r2SCAN gives the (100) facet of orthorhombic GdPdZn (Pnma, No. 62) a workfunction of 2.83 eV.

r2SCAN with spin–orbit coupling gives orthorhombic NbNi5Pt2 (Pbam, No. 55) a spin magnetization μ₀M of 0.25 T.

r2SCAN predicts that Ca2Si9B36C (Cm) has a mean phonon frequency ⟨ω⟩ for Ca atoms of 200 cm-1, a mean phonon frequency ⟨ω⟩ for Si atoms of 358 cm-1, a mean phonon frequency ⟨ω⟩ for B atoms of 679 cm-1 and a mean phonon frequency ⟨ω⟩ for C atoms of 711 cm-1.

SevenNet-0 (machine-learned potential) predicts that Sc4LiZnGa2 (P4/mmm) has a min. optical phonon freq. at Γ (imag. as negative) of 51.18 cm-1.

r2SCAN predicts that Sr3Ru on amorphous ZrO2 (remark: a learned potential made the glass) has a work function Φ of the detached electrode of 2.61 eV.

r2SCAN+U+rVV10 and HSE06 predicts that monoclinic NH4V(NH3)O(PO4) (P21, No. 4) has a vibrational frequency with the highest IR intensity of 3181 cm-1, an IR intensity of the most intense mode of 1347 km/mol, an IR intensity summed over all modes of 12397 km/mol and a highest polar longitudinal optical phonon frequency of 3502 cm-1.

In experiments on GeS2 (phase not stated), the band gap is 3.4 eV. rVV10 predicts that orthorhombic GeS2 (germanium disulphide) (Fdd2, No. 43) has a calculated band gap of 2.33 eV.

r2SCAN+D4 predicts that monoclinic In3AsS3 (Cm, No. 8) (+4.5% uniaxial strain along [001]) has a calculated band gap of 0.50 eV.

r2SCAN gives Ti3Rh5 in contact with InAlAs2(001) an interface energy of 0.75 J/m².

r2SCAN predicts that cubic LiMoOsAl (F-43m, No. 216) (+1.2% biaxial strain in the (001) plane) has a min. optical phonon freq. at Γ (imag. as negative) of 176.8 cm-1.

r2SCAN+rVV10 gives β-W(100)/KAlF4(001) (remark: this method failed a lab check: work of separation) a work of separation of 0.48 J/m².

HSE06 predicts that K3PaF7 (Cm) has a calculated band gap of 2.90 eV.

PBEsol gives trigonal Si6GeC5 (P31m, No. 157) (+4.5% shear strain between [1-100] and [0001]) a min. optical phonon freq. at Γ (imag. as negative) of 175.2 cm-1.

HSE06 gives Ag2SnSiTe4 (P1) (+3% uniaxial strain along [010]) a calculated minimum vertical band gap of 0.787 eV.

r2SCAN gives trigonal LiYbCu2P2 (P-3m1, No. 164) a largest spin magnetic moment in an atom-centered sphere of 0.36 μ_B.

r2SCAN gives Hg2(CN2)Cl2 (P21/c) an E above hull of 296 meV atom⁻¹, an E_coh of 3.07 eV/atom, a volumetric mass density of 5.96 g cm⁻³ and an E_form (SOC) of -0.113 eV/atom.